DFT results

Crystal & Symmetry & Theory & Net moment [μB per formula unit] \\
\hline
thorium osmium silicide (ThOs$_3$Si$_2$) & No. 191 & DFT-r2SCAN & 0.00 \\
niobium nickel boride (Nb$_3$NiB$_3$) & No. 63 & DFT-PBE & 0.00 \\